| Formula | Symmetry | Functional | Result |
|---|---|---|---|
| orthorhombic TaLuN2O | Ima2, no. 46 | PBEsol | unit cell volume 239.4 Å³; number of formula units Z 4 |
| orthorhombic Bi2PtCs2 | Cmcm, no. 63 | PET-OMat-S (machine-learned potential) | cell volume V 873.1 Å³; number of formula units Z 4 |
| orthorhombic PbNb5 | Cmmm, no. 65 | r2SCAN | unit cell volume 226.4 Å³; number of formula units Z 2 |
| TlLiCd3O4 | Cm | HSE06 | volume of the conventional unit cell 276.0 Å³; number of atoms in the cell 18 |